Computed values

Task: estimate the r2SCAN result for CdZn3SeTe3 (space group R3m).
Answer: cell volume V (hexagonal axes) 687.1 Å³ and number of formula units Z 3

Task: estimate the PBEsol result for rhombohedral In<sub>4</sub>PAsSb<sub>2</sub> (space group R3m).
Answer: unit cell volume (hexagonal axes, 24 atoms) 734.4 Å³

Task: estimate the r2SCAN result for monoclinic Eu<sub>3</sub>Pd<sub>2</sub>P<sub>4</sub> (europium palladium phosphide) (space group C2/m).
Answer: unit cell volume (18 atoms) 364.5 Å³

Q: What does PBE give for KVI3 (space group P6_3/mmc)?
A: The volume of the unit cell (Z = 2) is 381.4 Å³ and the volume per atom is 38.14 Å³.

Task: estimate the r2SCAN result for monoclinic GaMoO<sub>2</sub> (gallium molybdenum oxide) (space group P2<sub>1</sub>/m).
Answer: cell volume V 845.3 Å³, number of atoms in the cell 72 and volume per atom 11.74 Å³

Q: What does r2SCAN give for tetragonal Ag<sub>2</sub>HgSiTe<sub>4</sub> (space group I-42m)?
A: The cell volume is 505.1 Å³ and the number of formula units Z is 2.

Q: What does r2SCAN give for monoclinic SrCa<sub>3</sub>Zn<sub>2</sub>N<sub>2</sub>As<sub>2</sub> (space group Pm)?
A: The conventional cell volume (10 atoms) is 204.8 Å³.

Q: What does PBEsol give for orthorhombic ordered CdSe<sub>0.75</sub>Te<sub>0.25</sub> (space group Pmm2) (remark: doubtful)?
A: The volume of the conventional unit cell (8 atoms) is 237.1 Å³.

Q: What does r2SCAN+rVV10 give for monoclinic BaGeSiS<sub>4</sub> (space group P2<sub>1</sub>/m)?
A: The unit-cell volume (14 atoms) is 355.7 Å³.

Task: estimate the r2SCAN result for B1-molybdenum mononitride.
Answer: unit-cell volume (Z = 4) 81.14 Å³

Q: What does PBE+D3(BJ) give for monoclinic HfSeS (space group C2/m)?
A: The conventional cell volume (Z = 4) is 275.3 Å³.

Task: estimate the r2SCAN result for cubic RbMoIn<sub>2</sub>F<sub>6</sub> (rubidium molybdenum indium fluoride) (space group Fm-3m).
Answer: cell volume (40 atoms) 797.1 Å³ and volume per atom 19.93 Å³

Task: estimate the EAM (force field) result for WMo (space group Pmmm).
Answer: unit cell volume 127.0 Å³ and number of formula units Z 4

Task: estimate the SOGGA result for hexagonal Ni<sub>2</sub>Cu<sub>2</sub>InSb (nickel copper indium antimonide) (space group P-6m2).
Answer: unit cell volume (6 atoms) 83.84 Å³

Q: What does SOGGA give for orthorhombic In<sub>2</sub>AlSb<sub>3</sub> (indium aluminum antimonide) (space group Pmmn)?
A: The unit cell volume (12 atoms) is 300.3 Å³ and the volume per atom is 25.03 Å³.

Task: estimate the PET-OMat-S+D3(BJ) (machine-learned potential) result for trigonal MgMnTe<sub>2</sub> (magnesium manganese telluride) (space group P3m1) (remark: not the ground state).
Answer: cell volume V (Z = 1) 127.2 Å³